Simulation summary

La2Te4O11 (space group C2/c), La migration by the vacancy mechanism, charge: 3, path: the easiest by HSE06 on a learned potential's paths => migration barrier 1.80 eV
NbP4O12 (space group C2/c), at 600 K by DFT (r2SCAN) => isochoric heat capacity 2.64 MJ/(m³ K)
TiVNi (space group P4/nmm) by DFT (r2SCAN) => resistivity times mean free path along worst axis 16.7 ×10⁻¹⁶ Ω m²
RaPbSi2O6 (space group Cmcm) by DFT (r2SCAN) => mean on site force constant (Ra) 92 N/m, mean on site force constant (Pb) 146 N/m, mean on site force constant (Si) 742 N/m, mean on site force constant (O) 301 N/m
BaPd5 (space group P6/mmm) by DFT (r2SCAN) => bulk modulus 112 GPa
Sr2CaPt4Zn3 (space group P-4m2) by DFT (r2SCAN) => resistivity times mean free path along worst axis 22.8 ×10⁻¹⁶ Ω m²
Rb3Bi2Cl9 (space group P321) by r²SCAN with spin–orbit coupling => r2SCAN gap with the coupling 2.37 eV
CoGa3 on β-Ga2O3(001) by r²SCAN with HSE06 band edges (remark: this method failed its lab check) => electron barrier 0.83 eV, hole barrier 3.36 eV
cubic SrMg(110)/cubic FeCo(110) by r²SCAN+rVV10 => work of separation 2.41 J/m², shortest distance across 2.69 Å, contact potential -2.07 eV
Hf2Re (space group Cmcm), (011)-oriented surface by DFT (r2SCAN) => surface energy 2.3 J/m2
Y2O2Te (yttrium oxytelluride) (space group I4/mmm), Y self-interstitial (Y_{i}) by r²SCAN with HSE06 band edges (remark: further charges may be stable) => emission width at 300 K (electron capture at charge +3) 0.36 eV
α-Ta(100)/trirutile ZnSb2O6(100) by r²SCAN+rVV10 => shortest distance across 1.90 Å, interface dipole -2.35 eV
P-1 HfZrO4(001) [baddeleyite (001)] on I-43d Bi4Ge3O12(100) by r²SCAN+rVV10 with HSE06 band edges => valence offset (film less substrate) -0.651 eV
LiSr4GdAg6(AsO4)6 (space group P-1) by DFT (r2SCAN) => shear modulus 23 GPa, Young's modulus 62 GPa
Li4Ta3NbO12 (space group R3), missing Li atom (VLi), site 3a at 0 0 0.5 by r²SCAN with HSE06 band edges => zero phonon line (electron capture at charge 0) 4.24 eV, relaxation energy (electron capture at charge 0) 1.38 eV, mean phonon energy (electron capture at charge 0) 52 meV, lower bound on the Huang Rhys factor (electron capture at charge 0) 26.4, classical barrier to nonradiative capture (electron capture at charge 0) 1.47 eV, emission peak if radiative (electron capture at charge 0) 2.85 eV
TlCl (thallous chloride) (space group Cmcm) by r²SCAN+rVV10 => mean Bader basin volume (Tl) 28.7 Å³, mean Bader basin volume (Cl) 30.0 Å³